[LDA] Tl3AsS3 (R3m), -0.8% biaxial strain in the (0001) plane: strain energy = 0.494 meV/atom, average of the two in-plane principal stresses (tension taken as positive) = -0.393 GPa
[HSE06] MnLaKTe3 (Cmcm, No. 63): calculated band gap Eg = 2.25 eV
[r2SCAN] Mg3In2Ga (Cmmm): 5s-projected local density of states at the Fermi level per eV per indium atom = 0.10, 5p-projected local density of states at the Fermi level per eV per indium atom = 0.44, 4s-projected local density of states at the Fermi level per eV per gallium atom = 0.094, 4p-projected local density of states at the Fermi level per eV per gallium atom = 0.48
[r2SCAN + spin-orbit coupling] AlNi2Hf2Sb (I-42d, No. 122): spin-orbit-induced spin splitting in the valence band = 0.00 meV, SOC-induced conduction-band spin splitting = 0.00 meV, CB spin-splitting coefficient α = 0.07 eV Å